## Ca1 Ga2 Pt4 (P4_2/mnm)
r2SCAN meta-GGA results
ΔH_f: -0.83 eV per atom

## O9 Sn2 Sr3 V1 (C2/m)
r2SCAN+U results
ΔH_f: -2.66 eV per atom

## Sr2SnO3F2 (P4/nmm)
DFT (PBEsol) results
ΔH_f: -2.82 eV per atom

## Cr2 Na3 Te6 V1 (C2/m)
r2SCAN+rVV10 results
ΔH_f: -0.75 eV per atom

## F1 Nb2 O7 Sb1 (Cmmm)
SevenNet-l3i5 (machine-learned potential) results
ΔH_f: -2.21 eV per atom

## Mo2 Ta1 (I4/mmm)
r2SCAN meta-GGA results
ΔH_f: -0.19 eV per atom

## ordered AlTe0.5Se0.5 (P-6m2)
MACE-MPA-0+D3(BJ) (machine-learned potential) results
ΔH_f: -0.45 eV per atom

## ZrTi2Ni3PdAs4 (Pm)
r2SCAN meta-GGA results
ΔH_f: -0.78 eV per atom

## Ga1 Na1 O8 W2 (P2/c)
r2SCAN meta-GGA results
ΔH_f: -2.29 eV per atom

## Au1 Te2 Y1 (Amm2)
r2SCAN+rVV10 results
ΔH_f: -1.03 eV per atom

## ordered Ba0.5Sr0.5Pb2 (P2/m)
DFT (PBEsol) results
ΔH_f: -0.45 eV per atom

## NaSn3SbTe5 (R3m)
r2SCAN+rVV10 results
ΔH_f: -0.38 eV per atom

## Ga2 K5 N1 O8 (P-62c)
r2SCAN meta-GGA results
ΔH_f: -1.58 eV per atom

## eulytite (Bi4Si3O12)
r2SCAN meta-GGA results
ΔH_f: -2.18 eV per atom

## Nb2 Re1 Se4 Te2 (P3m1)
vdW-DF results
remark: doubtful: it includes the strain energy of another functional's geometry
ΔH_f: -0.44 eV per atom

## Cu1 Pd1 Rh1 Zr1 (Pmmm)
PET-OMAD-S (machine-learned potential) results
ΔH_f: -0.66 eV per atom

## Cd2ZnS3 (P63mc)
SCAN+rVV10 results
remark: doubtful: it includes the strain energy of another functional's geometry
ΔH_f: -0.81 eV per atom

## Sc2Pt4Si3 (Cmce)
r2SCAN meta-GGA results
ΔH_f: -1.08 eV per atom

## Cl4 Ge1 Tl2 (I4/mmm)
r2SCAN+rVV10 results
ΔH_f: -1.07 eV per atom

## Al1 La1 Ni1 (C2/m)
MACE-MPA-0 (machine-learned potential) results
ΔH_f: -0.53 eV per atom

## Ba1 Cu3 Zn9 (C2/m)
r2SCAN meta-GGA results
ΔH_f: -0.09 eV per atom

## H5 O8 P2 Tl1 (C2/c)
r2SCAN meta-GGA results
ΔH_f: -1.64 eV per atom

## Hf26Ta4Mo2C19N13 (P4/mmm)
r2SCAN meta-GGA results
ΔH_f: -1.35 eV per atom

## C5 N4 (R3c)
r2SCAN meta-GGA results
ΔH_f: 0.75 eV per atom

## F8 Ra2 Ru1 (C2/m)
r2SCAN meta-GGA results
ΔH_f: -3.17 eV per atom

## Cd1 Pb3 S4 (Pm-3m)
rev-vdW-DF2 results
ΔH_f: -0.61 eV per atom

## La1 Rb1 Si1 Te4 (P2_1/m)
r2SCAN+rVV10 results
ΔH_f: -1.06 eV per atom

## Cu1 Hf1 Si1 (Pnma)
DFT (PBEsol) results
ΔH_f: -0.67 eV per atom

## Cs2ZrF6 (P-3m1)
r2SCAN meta-GGA results
ΔH_f: -3.69 eV per atom

## AgPdTeO6 (P-31c)
r2SCAN meta-GGA results
ΔH_f: -0.64 eV per atom

## Ba4 Fe2 I5 S4 (I4/m)
r2SCAN meta-GGA results
ΔH_f: -1.77 eV per atom

## Br1 O1 Pa1 Te1 (R3m)
r2SCAN+rVV10 results
ΔH_f: -2.22 eV per atom